Calculated properties

monoclinic holmium gallium aluminum silicide Ho₄Ga₂AlSi₂ (C2/m) was studied in r2SCAN, where its volume of the unit cell (18 atoms) equals 384.3 Å³. Within PBEsol, cubic K₂TaSbO₆ (Fm3̄m) is found to have a volume of the unit cell (Z = 4) of 502.7 Å³ and a volume per atom of 12.57 Å³. tetragonal sodium uranium oxide Na₃UO₄ (I4/mmm) was studied in PBEsol, where its volume of the unit cell equals 212.2 Å³ and its number of formula units Z equals 2. CuAu-ordered GaAlN2 (P-4m2) was studied in revTPSS, where its volume of the unit cell (4 atoms) equals 44.05 Å³.